{"formula": "BrI2PbTl", "sg": "P4/mmm", "xc": "MACE-MPA-0 (machine-learned potential)", "unit-cell volume [Å³]": 238.9, "number of atoms in the cell": 5}
{"formula": "InN5Sc4", "sg": "R-3m", "xc": "MACE-MPA-0 (machine-learned potential)", "unit cell volume (hexagonal axes) [Å³]": 354.2, "number of formula units Z": 3, "volume per atom [Å³]": 11.81}
{"formula": "alpha-zinc pyrovanadate", "sg": "C2/c", "xc": "PET-OMat-S (machine-learned potential)", "cell volume [Å³]": 620.1, "number of atoms in the cell": 44}
{"formula": "C3Mo2W", "sg": "P-6m2", "xc": "PET-OMat-S (machine-learned potential)", "unit cell volume (Z = 1) [Å³]": 62.75}
{"formula": "AsLuS", "sg": "Pnma", "xc": "GGA-PBE", "unit cell volume (12 atoms) [Å³]": 238.9}
{"formula": "zinc-blende SnC", "sg": "F-43m", "xc": "SCAN", "volume of the unit cell [Å³]": 128.1, "number of formula units Z": 4}
{"formula": "Sr3PbO4", "sg": "Pm-3m", "xc": "SevenNet-0 (machine-learned potential)", "conventional cell volume (Z = 1) [Å³]": 142.8}
{"formula": "Li2O7PbTa2", "sg": "I4/mmm", "xc": "MACE-MPA-0 (machine-learned potential)", "cell volume [Å³]": 298.9, "number of formula units Z": 2}
{"formula": "Ag2S3Si", "sg": "Cmc21", "xc": "AM05", "unit cell volume (Z = 4) [Å³]": 497.8}
{"formula": "C7Si", "sg": "P-43m", "xc": "GGA-PBE", "unit-cell volume [Å³]": 55.26, "number of atoms in the cell": 8, "volume per atom [Å³]": 6.907}
{"formula": "AsRuTe", "sg": "P21/c", "xc": "PET-MAD-S 1.6 (machine-learned potential)", "volume of the conventional unit cell (Z = 4) [Å³]": 238.8}
{"formula": "Ca4MgSr", "sg": "P4/mmm", "xc": "r²SCAN", "unit-cell volume (Z = 1) [Å³]": 248.2, "volume per atom [Å³]": 41.37}
{"formula": "germanium disulphide", "sg": "P42/nmc", "xc": "PET-MAD-S 1.6+D3(BJ) (machine-learned potential)", "cell volume (Z = 2) [Å³]": 134.3, "volume per atom [Å³]": 22.38}
{"formula": "zinc silicon diphosphide", "sg": "P-4m2", "xc": "HSEsol", "unit-cell volume [Å³]": 74.52, "number of formula units Z": 1}
{"formula": "18R-zinc monosulfide", "xc": "PET-OMat-S (machine-learned potential)", "unit cell volume (hexagonal axes, Z = 18) [Å³]": 727.7}
{"formula": "bcc cobalt metal", "xc": "EAM (force field)", "unit cell volume (2 atoms) [Å³]": 22.31, "volume per atom [Å³]": 11.15}
{"formula": "CuCo3Al2", "sg": "P4/mmm", "xc": "HSE12s", "remark": "doubtful: the cell isn't fully relaxed", "volume of the conventional unit cell [Å³]": 76.93, "number of formula units Z": 1}
{"formula": "ZrVN2", "sg": "P4/mmm", "xc": "MACE-MPA-0 (machine-learned potential)", "cell volume V [Å³]": 43.04, "number of atoms in the cell": 4}
{"formula": "La3InO", "sg": "P4/mmm", "xc": "LAK", "remark": "doubtful: it relaxed to a cell whose proportions differ from the given one's by over 8%", "cell volume (5 atoms) [Å³]": 140.9}
{"formula": "Nb3SnV8", "sg": "P3m1", "xc": "r²SCAN", "volume of the conventional unit cell (12 atoms) [Å³]": 182.2}
{"formula": "CaGeLa2O", "sg": "P4/mmm", "xc": "r²SCAN", "unit cell volume [Å³]": 117.4, "number of formula units Z": 1}
{"formula": "BiO2Y2", "sg": "I4/mmm", "xc": "SevenNet-0 (machine-learned potential)", "unit cell volume [Å³]": 208.2, "number of atoms in the cell": 10, "volume per atom [Å³]": 20.82}
{"formula": "vanadium(III) oxyfluoride", "sg": "Pmn21", "xc": "r²SCAN+U", "conventional cell volume (Z = 6) [Å³]": 198.0}
{"formula": "iron monoaluminide", "sg": "Cmmm", "xc": "r²SCAN", "cell volume V [Å³]": 153.1, "number of formula units Z": 6}
{"formula": "SSe3Zn4", "sg": "R3m", "xc": "Stillinger-Weber (force field)", "cell volume V (hexagonal axes) [Å³]": 529.8, "number of formula units Z": 3}
{"formula": "S3SnZr", "sg": "Pnma", "xc": "RPBE", "remark": "it relaxed far from the starting structure", "cell volume V [Å³]": 705.2, "number of formula units Z": 4}
{"formula": "CuGd2O6Ti", "sg": "P21/m", "xc": "r²SCAN", "volume of the unit cell (20 atoms) [Å³]": 232.8}
{"formula": "elemental rhodium", "sg": "R-3m", "xc": "MACE-MPA-0 (machine-learned potential)", "conventional cell volume (hexagonal axes) [Å³]": 126.9, "number of atoms in the cell": 9}
{"formula": "LuO7Si2Y", "sg": "C2", "xc": "MACE-MPA-0 (machine-learned potential)", "cell volume V (Z = 2) [Å³]": 287.4}
{"formula": "Cu4GeO12SiSn2", "sg": "R3", "xc": "MACE-MPA-0 (machine-learned potential)", "unit cell volume (hexagonal axes, 60 atoms) [Å³]": 627.1}
{"formula": "Rh3Ru3Ta2", "sg": "Pm", "xc": "MACE-MPA-0 (machine-learned potential)", "cell volume [Å³]": 118.6, "number of formula units Z": 1}
{"formula": "delta′-NbN", "sg": "P63/mmc", "xc": "r²SCAN", "cell volume [Å³]": 42.45, "number of formula units Z": 2}